Simulation summary

Au2ZnIn3 [Pn-3m, No. 224] by PBEsol => bulk modulus K 81 GPa
AgBi2IrO6 [R3, No. 146] by r²SCAN => mean Ag Bader volume 18.4 Å3, mean Bi Bader volume 17.7 Å3, mean Ir Bader volume 12.2 Å3, mean O Bader volume 12.7 Å3